First-principles data

PdAg6Au in P4/mmm; r2SCAN meta-GGA; formation energy -0.07 eV/atom